Th3Pt4 in R-3 / DFT-r2SCAN / Im ε$_{inter}$ at ħω = 3 eV: 14 / Im ε$_{inter}$ at ħω = 5 eV: 11
Cu$_3$Hf in #59 / DFT-r2SCAN / Im ε$_{inter}$ at ħω = 0.5 eV: 57 / Im ε$_{inter}$ at ħω = 0.75 eV: 40 / Im ε$_{inter}$ at ħω = 1 eV: 28 / Im ε$_{inter}$ at ħω = 1.25 eV: 23 / Im ε$_{inter}$ at ħω = 1.5 eV: 19 / Im ε$_{inter}$ at ħω = 2 eV: 15